Simulation summary

TiMn₂₀Si₇ (space group R3̄, rhombohedral) by DFT (r2SCAN) -> unit cell volume (hexagonal axes) 953.4 Å³, number of formula units Z 3
LuInGaAlO₆ (space group Cm, monoclinic) by DFT-PBE -> unit cell volume 237.3 Å³, number of atoms in the cell 20, volume per atom 11.87 Å³
TaSi₇C₈ (space group P3m1, trigonal) by PET-OMAD-S (machine-learned potential) -> unit cell volume (16 atoms) 173.1 Å³
Ni₃Sb (space group I4/mmm, tetragonal) by hybrid DFT (HSE06) -> unit cell volume 99.80 Å³, number of formula units Z 2
VTl₂F₄ (space group I4/mmm, tetragonal) by DFT (r2SCAN) -> unit cell volume (Z = 2) 239.1 Å³, volume per atom 17.08 Å³
Al₂PCl (space group Pmn2₁, orthorhombic) by MACE-MPA-0 (machine-learned potential) -> unit cell volume 218.2 Å³, number of formula units Z 2
HgMn₃Se₃Te (space group P3m1, trigonal) by r²SCAN+rVV10 (remark: not the ground state) -> unit cell volume 221.1 Å³, number of formula units Z 1
NiAg₃O₆ (space group Cmmm, orthorhombic) by DFT (r2SCAN) -> unit cell volume 248.9 Å³, number of atoms in the cell 20, volume per atom 12.45 Å³
BaLaTaVO₆ (space group P1, triclinic) by DFT (r2SCAN) -> unit cell volume (Z = 1) 131.9 Å³, volume per atom 13.19 Å³
LiIrS₂ (space group Fd3̄m, cubic) by DFT (r2SCAN) -> unit cell volume 1039 Å³, number of formula units Z 16
PdAuAgCu (space group P4mm) by DFT-PBEsol -> unit cell volume (Z = 1) 59.41 Å³
La₂Ir₃Al₅ (space group Ibam, orthorhombic) by DFT (r2SCAN) -> unit cell volume 764.4 Å³, number of formula units Z 4
SiHfSe₄ (space group Cmmm, orthorhombic) by PET-OMAD-S (machine-learned potential) -> unit cell volume (Z = 2) 273.8 Å³
Gd₂Ta₃N₅ (space group P6₃/mmc, hexagonal) by DFT (r2SCAN) -> unit cell volume (Z = 2) 238.2 Å³
Ti₆AuZn (space group Pm3̄, cubic) by DFT (r2SCAN) -> unit cell volume (Z = 1) 130.3 Å³, volume per atom 16.29 Å³
MgScNO (space group P4/mmm) by hybrid DFT (HSE06) -> unit cell volume (Z = 1) 42.06 Å³
Pr₄CuBr₅ (space group C2/m, monoclinic) by r²SCAN+rVV10 -> unit cell volume (20 atoms) 628.8 Å³
MgZn3Se2Te2 (space group Pm) by PET-OMat-S (machine-learned potential) -> unit cell volume 219.9 Å³, number of atoms in the cell 8
Li₅SrYbBi₃ (space group I4mm, tetragonal) by r²SCAN+rVV10 -> unit cell volume 474.6 Å³, number of atoms in the cell 20
Mg₂Cd₆Se₄TeS₃ (space group Cm, monoclinic) by MACE-MPA-0+D3(BJ) (machine-learned potential) -> unit cell volume (32 atoms) 879.5 Å³
CaH2 (space group P42/mnm) by DFT-PBEsol -> unit cell volume 91.29 Å³, number of atoms in the cell 6
Ni₅SnTe₂ (space group I4/mmm, tetragonal) by r²SCAN+rVV10 -> unit cell volume 269.0 Å³, number of formula units Z 2
tetragonal PbTiO3 (space group P4mm) by rev-vdW-DF2 -> unit cell volume (5 atoms) 66.07 Å³
CaYGaO₄ (space group I4mm, tetragonal) by DFT-PBEsol -> unit cell volume 165.5 Å³, number of formula units Z 2